Simulation summary

* CrRh2Zn [Fm-3m]: r²SCAN largest spin magnetic moment in an atom-centered sphere 2.62 μB
* RbCuCl3 [C2/c]: r2SCAN+U+rVV10 largest spin magnetic moment in an atom-centered sphere 0.59 μB, energy of the lowest competing magnetic order relative to the lowest altermagnetic order -9.6 meV per magnetic atom
* Rb2MnP2S6 [P21/c]: r2SCAN+rVV10 largest spin magnetic moment in an atom-centered sphere 4.37 μB, energy of the lowest competing magnetic order relative to the lowest altermagnetic order -7.5 meV per magnetic atom
* MoCoIr2 [Cmcm, no. 63]: r²SCAN largest spin magnetic moment in an atom-centered sphere 1.60 μB
* Sc2ZrIn [I-4m2, no. 119]: r²SCAN largest spin magnetic moment in an atom-centered sphere 0.64 μB
* SrLaCoMnO6 [Cm, no. 8]: r2SCAN+U largest spin magnetic moment in an atom-centered sphere 2.91 μB
* FeGeAsO [Pmc21, no. 26]: r²SCAN largest spin magnetic moment in an atom-centered sphere 3.08 μB, energy of the lowest competing magnetic order relative to the lowest altermagnetic order -176 meV per magnetic atom
* nickel(II) diselenite [C2/c, no. 15]: r2SCAN+U+rVV10 largest spin magnetic moment in an atom-centered sphere 1.68 μB, energy of the lowest competing magnetic order relative to the lowest altermagnetic order -1.3 meV per magnetic atom